Calculated properties

formula; symmetry; system; theory; remark; result
monoclinic Cd₂Sn₂Sb₃P; C2; -; r2SCAN + spin-orbit coupling; The undoped crystal's own electrons and holes change the coefficient by 10 μV/K or more up to 10¹⁸ per cm³ at 300 K, up to 10¹⁹ at 600 K and up to 10²⁰ at 900 K, and the second set's often at heavier doping and lower temperature too. Those values, of which some even have their sign reversed, hang on the gap, and on giving electrons and holes the same relaxation time. r2SCAN usually makes a gap too narrow. HSE06 gives these bands a gap of 0.26 eV; "intrinsic Seebeck coefficient along the direction of highest electrical conductivity at 300 K -70 uV/K; intrinsic Seebeck coefficient along the direction of highest electrical conductivity at 600 K -57 uV/K; intrinsic Seebeck coefficient along the direction of highest electrical conductivity at 900 K -55 uV/K; intrinsic S at T = 600 K along the principal axis with the second-largest σ -75 uV/K; intrinsic S at T = 900 K along the principal axis with the second-largest σ -89 uV/K"
monoclinic PdGeTe₃; C2/m; -; SCAN; -; "strong-absorption onset (α = 10 μm⁻¹) 1.303 eV; R at 589 nm 48.13 %; index of refraction n for 589 nm light 3.635; extinction coefficient κ (λ = 589 nm) 2.559; index of refraction n for 193 nm light 1.531; extinction coefficient κ (λ = 193 nm) 1.999"
Ca2BiSbO6; C2/m; -; Hartree-Fock+SOC; -; lowest zone-centre optic mode frequency (negative when imaginary) 59.99 cm^-1
Pd2Au8Sn; C2/m; -; r²SCAN; -; "minimum Pd–Au interatomic distance 2.82 Å; shortest Au–Au distance 2.85 Å; minimum Au–Sn interatomic distance 2.92 Å"
α-KHF₂; I4/mcm; (100) face, a half layer of KH termination above F, from the bulk band edges; r²SCAN; -; E_vac − E_CBM -0.2 eV
tetragonal GaBi; P4/nmm; -; r2SCAN+rVV10; -; "unscreened Drude plasma energy 7.52 eV; minimum principal-axis bare plasma energy ħω_p,min 3.35 eV; first (lowest) plasmon energy 14.25 eV; −ε_1/ε_2 at 633 nm 0.34; α_s (opaque sample) 27 %; fraction of daylight transmitted by a 10-nm-thick film 14 %"
La₃Ir₀.₅Nb₀.₅O₇; Cmcm; random mixed crystal; r²SCAN; -; "density ρ 6.84 g cm⁻³; excess volume relative to Vegard's law 0.5 %"
CrGe2F6; C2/c; -; r2SCAN+U+rVV10; -; hole effective mass m_h* at 7° from [001] 19 m_e
monoclinic Bi₄SeS₅; C2/m; (201) face, a half layer of Se termination above S; r2SCAN+rVV10; -; surface formation energy 0.3 J m-2
rhombohedral Ag₂HfWO₆; R3̄; -; HSE06; -; lowest zone-centre optic mode frequency (negative when imaginary) 68.43 cm^-1
Zr3Ru2IrGa3; P-62m; -; r²SCAN; metallic, and in good metals electrons carry most of the heat; "Pugh's ductility index (B/G) 3.00; compressional wave velocity 5.07 km s⁻¹; v_t 2.43 km s⁻¹; Debye sound velocity v_D 2.74 km s⁻¹; θ_D 317 K; κ_L,min 0.84 W/mK"
orthorhombic MgVO₃; Cmcm; -; HISS; -; conduction-band effective mass 2.08 m_e
orthorhombic Hg₂AsCl; Pmma; -; r2SCAN+rVV10 shifted to the HSE06 gap; -; "long-wavelength index of refraction 2.89; optical dielectric constant 8.34; index of refraction n for 589 nm light 3.52; birefringence Δn at long wavelengths 0.870; Δn at 589 nm 1.739; optical absorption edge at 1 μm⁻¹ (direct transitions only) 1.40 eV"
rhombohedral LiTaF₆; R3̄; vacant Li site; r2SCAN with HSE06 band edges; -; "no. of unpaired e⁻ (charge +1) 0.00; no. of unpaired e⁻ (charge 0) 1; no. of unpaired e⁻ (charge -1) 0.00"
NiIrCu14; Amm2; -; r²SCAN; -; "average Bader volume per Ni atom 11.1 Å^3; average Bader volume per Ir atom 17.0 Å^3; average Bader volume per Cu atom 11.3 Å^3"
rhombohedral Zr₄TiTe₈; R3̄m; -; r2SCAN+rVV10; -; "V_zz at the Ti nucleus 1.76 ×10²¹ V/m²; EFG asymmetry (Ti) 0.00; modulus of the titanium nuclear quadrupole coupling e²Qq/h 10.5 MHz; highest nuclear quadrupole resonance frequency of titanium 2.26 MHz"
hexagonal Y₁₀Ge₃Si₃; P6̄2m; -; r²SCAN; -; bulk modulus K 75 GPa
rhombohedral Cs₂Cd₃ZnF₁₂; R3̄m; -; r²SCAN; -; "cadmium site moment 0.11 μB; zinc site moment 0.26 μB"
NaBa4Sb3O12; Im-3m; -; r²SCAN; -; "density of states effective mass for electrons 0.37 m_e; effective conduction band density of states (300 K) 5.7e+18 cm⁻³; E_CB2 − E_CB1 2.94 eV; effective mass of holes 2.3 m_e; hole density-of-states effective mass 6.7 m_e; 300 K effective density of valence-band states N_V 4.3e+20 cm⁻³"
Si2ON2; Cmc21; Mo on Si's site, in the growth that favours it most; r2SCAN with HSE06 band edges; further charges may be stable; "defect formation energy of the +2 charge state for E_F at the valence band edge -0.53 eV; defect formation energy of the +1 charge state for E_F at the valence band edge 0.62 eV; defect formation energy of the 0 charge state for E_F at the valence band edge 3.15 eV; defect formation energy of the -1 charge state for E_F at the valence band edge 8.35 eV; defect formation energy of the -2 charge state for E_F at the valence band edge 13.50 eV; defect formation energy of the -3 charge state for E_F at the valence band edge 19.29 eV"
Ge(100) [Fd3̄m] with a ThP(100) [Fm3̄m] overlayer; -; -; r2SCAN+rVV10 with HSE06 band edges; this method failed a lab check: a barrier's change between two metals on one substrate; "φ_Bn 0.850 eV; φ_Bp -0.179 eV"
MoPd5Au4; P4/mmm; -; r²SCAN; -; "ε_2 at 0.5 eV excluding the intraband (Drude) term 76; ε_2 at 0.75 eV excluding the intraband (Drude) term 71; ε_2 at 1 eV excluding the intraband (Drude) term 42; ε_2 at 1.25 eV excluding the intraband (Drude) term 34; ε_2 at 1.5 eV excluding the intraband (Drude) term 26; ε_2 at 2 eV excluding the intraband (Drude) term 19"
Zn2GaSn; I-42d; -; r²SCAN; -; "per-atom electron population of the occupied Sn(5s) states 1.6; mean energy of the filled tin 5s states measured from the Fermi level -7.12 eV; per-atom electron population of the occupied Sn(5p) states 3.1; mean energy of the filled tin 5p states measured from the Fermi level -2.76 eV"
Cu2SnS3; Imm2; -; r²SCAN; -; "α_s (opaque sample) 70 %; fraction of daylight transmitted by a 10-nm-thick film 59 %; hyperbolic bandwidth 0.00 eV; mean interband ε″ (800–2500 nm) 6.4"